First-principles data

PbLi$_4$O$_4$ in No. 63 | hybrid DFT (HSE06) | net moment per formula unit 0.00 μB
CaBe2N2 in P4/mbm | DFT (r2SCAN) | net moment per formula unit 0.00 μB
Al$_2$Sc$_4$O$_9$ in No. 14 | DFT (r2SCAN) | net moment per formula unit 0.00 μB
CrSI in No. 59 | r2SCAN+rVV10 (remark: the magnetic order is undecided) | net moment per formula unit 3.0 μB
RuLuCa$_2$O$_6$ in No. 123 | hybrid DFT (HSE06) (remark: another spin order may be lower) | net moment per formula unit 2.87 μB
PbCa$_2$F$_6$ in No. 71 | hybrid DFT (HSE06) | net moment per formula unit 0.00 μB
BaNi2Sn in Pmmn | DFT (r2SCAN) | net moment per formula unit 0.14 μB
GdTeO$_3$F in No. 2 | PBE+U (remark: another spin order may be lower) | net moment per formula unit 7.00 μB
FeAg$_2$ScF$_7$ in No. 74 | DFT (r2SCAN) | net moment per formula unit 0.00 μB
MoP$_2$ in No. 205 | hybrid DFT (HSE06) (remark: another spin order may be lower) | net moment per formula unit 2.32 μB
LiLa2RuO6 in P21/c | r2SCAN+D3(BJ)-ATM (remark: not the ground state) | net moment per formula unit 3.0 μB
Zr4WMoC2N2 in Pmma | DFT (r2SCAN) | net moment per formula unit 0.00 μB
RbPtCrF6 in F-43m | DFT (r2SCAN) | net moment per formula unit 5.00 μB
Os2Si in I4/mmm | DFT-PBE | net moment per formula unit 0.00 μB
MnRbCl$_4$ in No. 148 | r2SCAN+U+rVV10 | net moment per formula unit 4.00 μB
rhombohedral NiLaO$_3$ | WC | net moment per formula unit 0.43 μB